Computed values

BaPtCuAl in R3m, #160
functional: DFT-r2SCAN
atomic volume: 23.5 Å³/atom

RuPS in P2$_1$/c, #14, nitrogen-on-sulfur substitution, optimal growth conditions for forming the defect
functional: r2SCAN with HSE06 band edges
ΔH$_f$ (E$_F$ = E$_{VBM}$ + E$_g$/2): 2.77 eV

C16H12ClNOS in P-1
functional: r2SCAN+rVV10
average Bader volume per C atom: 10.5 Å^3
average Bader volume per H atom: 6.1 Å^3
average Bader volume per O atom: 16.7 Å^3
average Bader volume per N atom: 14.1 Å^3
average Bader volume per S atom: 25.0 Å^3
average Bader volume per Cl atom: 30.7 Å^3

barium aluminum niobate in Fm-3m, #225, biaxially strained by +2% in the (111) plane
functional: HSE06+BSE
binding energy E$_b$ of the lowest-energy direct exciton: 0.733 eV
n(589 nm) with excitonic effects: 2.256

calcium gluconate in C2, #5
functional: r2SCAN and r2SCAN+rVV10
high-frequency dielectric constant: 2.51
ionic part of the relative permittivity: 1.35
index of refraction (n): 1.59
optical anisotropy Δn: 0.078
R (below E$_g$): 0.051
electronic contribution to the polarizability: 31.6 Å³ per formula unit

SrGaTlS$_4$ in P4/nbm, #125
functional: r2SCAN+D3(BJ)-ATM+SOC
ΔE$_f$: -1.10 eV per atom

ZnBeSi$_2$As$_4$ in I-4, #82
functional: r2SCAN+rVV10
atomic volume: 20.0 Å³/atom

BaInTiNbO$_6$ in R3m, #160
functional: r2SCAN+rVV10
net magnetic moment μ: 0.00 Bohr magnetons per atom

amorphous Hf70La23Y7 oxynitride with 43% N
functional: r2SCAN+rVV10
remark: a learned potential made the glass
average BEC of Hf: 4.59 e
average BEC of La: 4.29 e
average BEC of N: -3.24 e
average BEC of O: -2.72 e
average BEC of Y: 3.84 e

CaZnGe$_2$ in P-3m1, #164, spin-orbit: if heavy
functional: r2SCAN with the coupling to phonons
Sommerfeld coefficient γ (r2SCAN, SOC-corrected where applicable): 3.41 mJ/(mol K²)

GeSb$_4$S$_7$ in P2$_1$/m, #11, neutral vacant sulfur site, 2e (0.01, 0.25, 0.61), S-rich environment
functional: r2SCAN+rVV10
energy of formation with atoms fixed at their unrelaxed positions: 2.05 eV
net magnetic moment change Δμ: 0.0 μ_B

LaRh$_2$B$_2$N in I4/mmm, #139
functional: DFT-r2SCAN
calculated bandgap: 0.00 eV

chalcopyrite AgGaSe2 in I-42d, Co on Ga's site, in the growth that favours it most
functional: r2SCAN with HSE06 band edges
defect formation energy at the valence band maximum (q = +2): 0.89 eV
defect formation energy at the valence band maximum (q = +1): 0.75 eV
defect formation energy at the valence band maximum (q = 0): 0.49 eV
defect formation energy at the valence band maximum (q = -1): 1.00 eV
defect formation energy at the valence band maximum (q = -2): 3.24 eV

ScPt$_2$Si$_2$ in I4/mmm, #139, in the unit cell of ScNi$_2$Si$_2$
functional: DFT-r2SCAN
frequency of the lowest Γ-point optical mode (negative values denote imaginary frequencies): 89.03 cm⁻¹

TiVAs$_2$ in P-3m1, #164
functional: DFT-r2SCAN
net magnetic moment μ: 0.00 Bohr magnetons per atom

CrPtPd6 in P4/mmm
functional: HSE03
N(E) within ~0.2 eV of E$_F$: 0.827 states/eV per atom
spin polarization near the Fermi level: 58.51 %
largest single-site spin moment (m$_{max}$): 3.687 μ_B

enargite Cu$_3$AsS$_4$(110)/4H SiC(10-10)
functional: r2SCAN+rVV10 with HSE06 band edges
valence-band edge of Cu$_3$AsS$_4$ above that of SiC: 0.89 eV
conduction-band edge of Cu$_3$AsS$_4$ above that of SiC: -1.28 eV

BiGa(SeO$_3$)$_3$ in P2$_1$2$_1$2$_1$, #19
functional: DFT-r2SCAN
electron occupation of the 4p subshell per gallium atom: 0.8
gallium 4p band centre (filled states only, valence band top at zero): -4.76 eV
electron occupation of the 4p subshell per selenium atom: 2.1
selenium 4p band centre (filled states only, valence band top at zero): -4.68 eV
electron occupation of the 2p subshell per oxygen atom: 4.9
oxygen 2p band centre (filled states only, valence band top at zero): -2.63 eV

amorphous S$_{53}$Si$_{20}$Te$_{27}$
functional: r2SCAN with HSE06's shift
remark: a learned potential made the glass
refractive index (1550 nm): 2.525

Zr$_2$AgCu in P4/mmm, #123
functional: r2SCAN+SOC
ΔE$_f$: -0.04 eV per atom

CaO$_3$ in Aea2, #41
functional: DFT-HSE06
high-frequency dielectric constant: 2.81
index of refraction (n): 1.67
optical anisotropy Δn: 0.068
R (below E$_g$): 0.064
electronic contribution to the polarizability: 4.32 Å³ per formula unit

mixed-valence perovskite CsAuCl$_3$
functional: vdW-DF2
calculated bandgap: 0.49 eV

Cd$_2$ZnI$_6$ in P2$_1$/c, #14
functional: DFT-r2SCAN
ΔE$_f$: -0.72 eV per atom

YTiO$_3$ in Cc, #9, temp. 300 K
functional: r2SCAN+U
lattice thermal conductivity (k$_L$): 5.1 W/m·K
isotope-pure lattice thermal conductivity (LTC): 5.1 W/m·K
polycrystalline lattice thermal conductivity (100 nm grain size): 3.3 W/m·K
lattice thermal diffusivity α$_L$: 2.0 mm²/s
C$_V$/V: 2.54 MJ/(m³ K)
heat-capacity-weighted phonon–phonon linewidth in per cent of frequency: 2.2